First-principles data

Q: What does r2SCANh give for MgBiS2Br (C2/m)?
A: The cell volume (Z = 4) is 479.9 Å³.

Task: estimate the r²SCAN result for HgB₄O₇ (Cmcm, no. 63).
Answer: cell volume 402.8 Å³, number of formula units Z 4 and volume per atom 8.392 Å³